Formula; Symmetry; System; Theory; Seebeck coefficient at 900 K (doping 1e+18 per cm³) [μV/K]; Seebeck coefficient at 900 K (doping 1e+19 per cm³) [μV/K]; Seebeck coefficient at 900 K (doping 1e+20 per cm³) [μV/K]
CuPt-ordered GaAlAs2; R3m; electrons; r2SCAN+SOC; -440; -274; -193